First-principles data

r²SCAN+U predicts that tetragonal WO3 (P4/ncc) has a calculated density of 7.11 g/cm3 and a decomposition energy ΔEd (compound minus competing phases) of -53 meV/atom. When WO3 (P21/c) is measured, the density is 7.16 g/cm³. DFT (r2SCAN) predicts that Fe78Hf8B14 glass (remark: a learned potential made the glass) has a mass density (ρ) of 8.40 g/cm3. DFT (r2SCAN) predicts that MnIn2AlO6 (R3) has a calculated density of 6.279 g/cm3, a nearest-neighbor distance averaged over all atoms of 1.971 angstrom, an a-axis lattice constant of 5.224 angstrom, a length of lattice vector c of 13.68 angstrom and a mean distance between the manganese site and the 6 closest atoms of 2.044 angstrom. DFT (PBEsol) predicts that Ge6 Rb6 Tl6 Zn1 (R-3) has a calculated density of 5.93 g/cm3 and a decomposition energy ΔEd (compound minus competing phases) of 90 meV/atom. DFT (r2SCAN) predicts that N2 Ta1 Zr3 (Cmcm) has a calculated density of 8.70 g/cm3, a decomposition energy ΔEd (compound minus competing phases) of 83 meV/atom, an E_coh per atom of 7.03 eV per atom and a density of states at the Fermi level of 0.37 per eV per atom. DFT (r2SCAN) predicts that Sb2 Sc3 Se1 (Immm) has a calculated density of 5.32 g/cm3, a decomposition energy ΔEd (compound minus competing phases) of 20 meV/atom, an E_coh per atom of 4.62 eV per atom and a density of states at the Fermi level of 0.37 per eV per atom. r²SCAN+rVV10 gives Se3 Si2 (P1) a calculated density of 3.48 g/cm3, a decomposition energy ΔEd (compound minus competing phases) of 19 meV/atom and an E_coh per atom of 3.98 eV per atom. DFT (r2SCAN) gives O12 Sc4 Sn3 (P-1) a calculated density of 5.48 g/cm3, a decomposition energy ΔEd (compound minus competing phases) of 29 meV/atom and an E_coh per atom of 6.04 eV per atom. r²SCAN+rVV10 gives amorphous Ta41Hf33Ge26 oxide (remark: a learned potential made the glass) a mass density (ρ) of 7.12 g/cm3. r²SCAN+rVV10 predicts that Al1 Br4 Cs1 (Pnma) (remark: elastically unstable) has a calculated density of 3.64 g/cm3. DFT (r2SCAN) predicts that amorphous Nb25Ni25Ti25Zr25 (remark: a learned potential made the glass) has a mass density (ρ) of 7.02 g/cm3. r²SCAN+U gives low-temperature V3O5 a calculated density of 4.69 g/cm3 and a decomposition energy ΔEd (compound minus competing phases) of -12 meV/atom. In experiments on V3O5 (P2/c), the density is 4.76 g/cm³ (Magnéli phase).